At the LDA level, ScCu2 in I4/mmm shows a cell volume of 82.04 Å³ and a number of atoms in the cell of 6. At the r2SCAN+U level, γ-dinickel orthosilicate shows a cell volume of 523.0 Å³ and a number of formula units Z of 8. According to LDA, Bi3AlSe6 in R3m has a cell volume (hexagonal axes, 30 atoms) of 762.9 Å³. At the r2SCAN level, glaserite-type thallous molybdate in P-3m1 shows a cell volume (Z = 2) of 276.6 Å³. According to r2SCAN, MoAl5 in P6_322 has a cell volume of 181.6 Å³ and a number of atoms in the cell of 12. At the r2SCAN level, GeSc2S2Te2 in Imm2 shows a cell volume (14 atoms) of 352.6 Å³. At the PBEsol level, In2Bi in P63/mmc shows a cell volume of 167.1 Å³ and a number of formula units Z of 2. At the SCAN+rVV10 level, Ta2PdRh3Al2 in I4mm shows a cell volume of 227.2 Å³ and a number of formula units Z of 2. According to r2SCAN+U+rVV10, Tl2MnBr4Cl2 in I4/mmm has a cell volume of 496.3 Å³ and a number of formula units Z of 2. At the r2SCAN+D4 level, anhydrous lithium hydroxide in P4/nmm shows a cell volume of 51.54 Å³, a number of formula units Z of 2 and a volume per atom of 8.590 Å³. At the PET-OMat-S (machine-learned potential) level, alpha-ditantalum carbide shows a cell volume (Z = 1) of 41.81 Å³ and a volume per atom of 13.94 Å³. At the SevenNet-0 (machine-learned potential) level, titanium(IV) oxide in Cmc2_1 shows a cell volume of 593.8 Å³ and a number of atoms in the cell of 24. According to r2SCAN, KFe(CN)3 in R-3m has a cell volume (hexagonal axes, Z = 6) of 731.0 Å³. According to r2SCAN, Ba3In2O5F2 in I4/mmm has a cell volume (24 atoms) of 400.8 Å³ and a volume per atom of 16.70 Å³. According to r2SCAN, PbSi3C2Ge2 in Cmm2 has a cell volume (Z = 2) of 269.6 Å³ and a volume per atom of 16.85 Å³. At the PET-MAD-S 1.6 (machine-learned potential) level, NbGe in Fm-3m shows a cell volume of 143.9 Å³ and a number of atoms in the cell of 8. According to HSE06, K2NaLaF6 in I4/m has a cell volume of 363.2 Å³, a number of atoms in the cell of 20 and a volume per atom of 18.16 Å³. According to PBEsol, MnFe3N in R-3m has a cell volume (hexagonal axes) of 157.9 Å³ and a number of atoms in the cell of 15. At the r2SCAN+D4 level, ε-zinc dihydroxide shows a cell volume (Z = 4) of 206.6 Å³. At the r2SCAN level, Pb5Sn3 in P4/mmm shows a cell volume of 238.5 Å³ and a number of formula units Z of 1. According to r2SCAN, HfZrSi2As2 in P4mm has a cell volume of 107.4 Å³, a number of formula units Z of 1 and a volume per atom of 17.89 Å³. According to r2SCAN, zincblende strontium monoxide has a cell volume (8 atoms) of 174.2 Å³. According to r2SCAN+rVV10, CsTaI6 in C2/c has a cell volume of 1294 Å³ and a number of formula units Z of 4. At the r2SCAN+D3(BJ) level, tetrachloroplumbane in C2/c shows a cell volume of 607.6 Å³, a number of formula units Z of 4 and a volume per atom of 30.38 Å³. At the r2SCAN level, lithium ozonide in Imm2 shows a cell volume (8 atoms) of 73.92 Å³. At the PET-OMAD-S (machine-learned potential) level, Ge2Si in I-4m2 shows a cell volume of 260.5 Å³, a number of atoms in the cell of 12 and a volume per atom of 21.70 Å³. According to r2SCAN+D4, CdI2-type hafnium(IV) sulfide has a cell volume of 68.34 Å³, a number of atoms in the cell of 3 and a volume per atom of 22.78 Å³. At the PBEsol level, gallium mononitride shows a cell volume of 45.51 Å³, a number of formula units Z of 2 and a volume per atom of 11.38 Å³. According to PBE, HfGe2O6 in P-31m has a cell volume of 96.21 Å³, a number of atoms in the cell of 9 and a volume per atom of 10.69 Å³. At the PBE level, elpasolite caesium silver antimony chloride shows a cell volume of 1276 Å³ and a number of atoms in the cell of 40. At the rev-vdW-DF2 level, GeSb2S2Te2 in R3m shows a cell volume (hexagonal axes) of 566.8 Å³, a number of formula units Z of 3 and a volume per atom of 26.99 Å³. At the LDA level, CdZnAlGa3O8 in R3m shows a cell volume (hexagonal axes) of 439.9 Å³ and a number of atoms in the cell of 42.